ScMgAuHg [F-43m] was studied in r2SCAN, where its Fermi-level DOS including spin-orbit effects equals 0.52 per eV per atom. WMoRh4 [C2/m, #12] was studied in r2SCAN, where its Fermi-level DOS including spin-orbit effects equals 1.01 per eV per atom. Within r2SCAN, SrIr2Sb2 [P21/m, #11] is found to have a Fermi-level DOS including spin-orbit effects of 0.48 per eV per atom. Ca2Ir3Ge4 [Cmce, #64] was studied in r2SCAN, where its Fermi-level DOS including spin-orbit effects equals 0.52 per eV per atom. Hf2CuIn [I4/mmm, #139] was studied in r2SCAN, where its Fermi-level DOS including spin-orbit effects equals 0.54 per eV per atom. Within r2SCAN, CaMg2Au4In [R-3m, #166] is found to have a Fermi-level DOS including spin-orbit effects of 0.33 per eV per atom. Pt5AgZn4 [P4/mmm, #123] was studied in r2SCAN, where its Fermi-level DOS including spin-orbit effects equals 0.25 per eV per atom. TiCoPdSn [F-43m, #216] was studied in r2SCAN, where its Fermi-level DOS including spin-orbit effects equals 0.50 per eV per atom.